{"formula": "γ-GaSe", "case": "+1.6% uniaxial strain along [11-20], other dimensions held", "xc": "BEEF-vdW", "remark": "doubtful: the differences between the cells may be largely numerical noise or rounding", "softest optical mode frequency at q = 0 (negative if unstable) [cm-1]": 48.21}